Q: What does r²SCAN+rVV10 give for SrCuScTe$_{2}$Se (Cmcm, #63)?
A: The distance to the convex hull is 16 meV atom⁻¹, the cohesive energy is 4.44 eV per atom, the volumetric mass density is 5.75 g/cm3 and the energy of formation including the spin-orbit interaction is -1.429 eV per atom.

Task: estimate the r2SCAN result for Pt$_{2}$AlCrO$_{8}$ (Immm, #71) (at 300 K) (remark: metallic, and in good metals electrons carry most of the heat; the lattice part leaves out scattering by electrons, so may be too high).
Answer: lattice contribution to the thermal conductivity parallel to a 72 W/m-K, LTC along the b-axis 43 W/m-K and LTC along the c-axis 29 W/m-K

Task: estimate the r²SCAN+U result for a neutral copper-site vacancy in CuFeO(PO$_{4}$) (Pnma, #62) (Cu-rich).
Answer: change in net magnetisation 1 Bohr magnetons

Q: What does r2SCAN give for YBi$_{2}$O$_{4}$Br (P4/mmm, #123) (at 600 K)?
A: The phonon frequency at which cumulative κ$_{lat}$ reaches 50% of the total is 60 1/cm and the phonon frequency at which cumulative κ$_{lat}$ reaches 90% of the total is 312 1/cm.

Q: What does r2SCAN give for 14H-silicon carbide?
A: The powder d$_{eff}$ is 6.10 pm/V, the maximum SHG coefficient d for parallel pump and harmonic polarizations is 10.9 pm/V and the Miller's delta is 0.035 pm/V.

Task: estimate the SevenNet-l3i5 (machine-learned potential) result for KRbCu$_{2}$ZrTe$_{4}$ (P2, #3).
Answer: softest optical mode frequency at q = 0 (negative if unstable) 39.32 1/cm

Task: estimate the r2SCAN result for In2NP (P3m1).
Answer: softest optical mode frequency at q = 0 (negative if unstable) 32.35 1/cm

Task: estimate the r2SCAN result for LiMnTe2 (Fd-3m).
Answer: bulk modulus K 39 GPa

Q: What does PET-MAD-S 1.6 (machine-learned potential) give for VRh$_{7}$ (Fm$\bar{3}$m, #225)?
A: The softest optical mode frequency at q = 0 (negative if unstable) is 79.47 1/cm.

Task: estimate the r²SCAN+rVV10 result for an As (01$\bar{1}$2) contact to monolayer MoSe$_{2}$.
Answer: ideal work of separation (unrelaxed) 0.387 J m⁻², interlayer distance 3.266 Å, WF of the contact 4.542 eV and vacuum level shift on adding the 2D layer -0.059 eV

Q: What does HSE06 give for C$_{20}$H$_{24}$N$_{2}$O$_{14}$Rb$_{2}$ (P$\bar{1}$, #2)?
A: The calculated E$_{g}$^dir is 2.83 eV and the calculated band-gap energy (incl. SOC) is 2.55 eV.

Q: What does PBEsol give for InAu$_{2}$ZnGa (P3m1, #156)?
A: The formation energy from the elements is -0.16 eV per atom.

Q: What does MACE-MPA-0 (machine-learned potential) give for Ba2Lu2O5 (C2/m)?
A: The softest optical mode frequency at q = 0 (negative if unstable) is 74.58 1/cm.

Task: estimate the r2SCAN result for Ba2SiS4 (Ama2).
Answer: softest optical mode frequency at q = 0 (negative if unstable) 37.29 1/cm

Task: estimate the r2SCAN result for LaY$_{4}$S$_{5}$ (Immm, #71).
Answer: C11 154 GPa, C12 29.0 GPa, C13 104 GPa, C22 229 GPa, C23 28.5 GPa and C33 158 GPa

Task: estimate the r²SCAN+rVV10 result for CuPd(110) on Pt2Si(112) (ThH2 structure).
Answer: work of separation 3.45 J m⁻², metal–substrate work of adhesion W$_{a}$ (not exceeding 2σ_metal) 3.45 J m⁻², wetting angle θ 40 degrees and interfacial distance 2.12 Å